First-principles data

| Crystal | Space group | Functional | Remark | Néel temperature by the fit to orders in HSE06 [K] | experimental value |
|---|---|---|---|---|---|
| silver(II) fluoride | Cmce, #64 | HSE06 fit to orders, Monte Carlo | classical, and 282 K with the quantum factor | 94 | AgF2 (α, Pbca): Néel temperature 163 K (canted antiferromagnet) |